DFT results

crystal, symmetry, theory, result
TiW2Ni2Ir5, No. 38, DFT-r2SCAN, unit cell volume (Z = 2) 278.8 Å³
W3VS4Te4, No. 156, PBE+D3(BJ), unit-cell volume (12 atoms) 242.7 Å³
MnFeCo3Ni3, No. 166, MACE-MPA-0 (machine-learned potential), unit cell volume (hexagonal axes) 271.0 Å³; number of formula units Z 3
Fe3V2O8, No. 64, r²SCAN+U, unit cell volume 593.8 Å³; number of atoms in the cell 52
Zr3Ge2AsSeS2, No. 59, DFT-r2SCAN, unit cell volume (Z = 2) 332.6 Å³
PtZnAg2, P4mm, MACE-MPA-0 (machine-learned potential), cell volume V (Z = 1) 65.53 Å³
Li3MnCl6, P21/c, r²SCAN+U, unit cell volume 405.6 Å³; number of formula units Z 2
Ca4Y2Mn3Al9, P-3m1, DFT-r2SCAN, volume of the conventional unit cell (Z = 1) 370.8 Å³; volume per atom 20.60 Å³
Sn2ZnSe3, No. 164, DFT-PBE, cell volume V (Z = 1) 148.9 Å³
La10Zn6O21, No. 6, r²SCAN+U, unit cell volume 548.3 Å³; number of formula units Z 1; volume per atom 14.82 Å³
Ti4ZnGaC2, No. 187, DFT-r2SCAN, volume of the conventional unit cell 109.2 Å³; number of atoms in the cell 8
LaCoPdSb2, No. 129, DFT-r2SCAN, unit cell volume 210.2 Å³; number of formula units Z 2; volume per atom 21.02 Å³